When C15H17NO (P21) is calculated with r²SCAN+rVV10, the b-axis hole effective mass is 2.7 mₑ, the effective hole mass along a direction 5° from the a axis is 7.8 mₑ and the hole effective mass at 5° from the normal to the ab plane is 40 mₑ.
We ran r²SCAN on CaBaSiO4 (P21/m, no. 11) (remark: has imaginary modes; without LO-TO splitting) and found that its maximum zone-center phonon frequency (no LO-TO splitting) is 943 cm-1.
When Cu2YGeP (I4mm, no. 107) is calculated with LAK, the DOS within ~0.2 eV of E_F is 0.411 states/eV per atom.
When S substituting for Ge or Si at the NiSi0.5Ge0.5(010)/Si0.5Ge0.5(001) interface (1.62×10¹⁴ per cm²) is calculated with r²SCAN (remark: a lone dopant may differ; an idealized interface; this method failed its lab check), the energy of segregation to the interface from within Si0.5Ge0.5 is -1.56 eV, the energy of segregation to the interface from within NiSi0.5Ge0.5 is -0.66 eV, the ΔE for solute transfer (bulk Si0.5Ge0.5 → bulk NiSi0.5Ge0.5) is -0.90 eV and the n-SBH shift relative to the undoped interface is -0.02 eV.